| Crystal | Symmetry | Functional | Magnetic moment per atom [μB per atom] |
|---|---|---|---|
| RbLuZnF6 | F-43m | DFT-r2SCAN | 0.00 |